{"formula": "GaGeP", "sg": "P3m1, no. 156", "xc": "DFT-r2SCAN", "total spin moment per formula unit [μB]": 0.00}
{"formula": "Hf2TaMn3", "sg": "P4/mmm, no. 123", "xc": "DFT-r2SCAN", "remark": "the magnetic order is undecided", "total spin moment per formula unit [μB]": 2.05}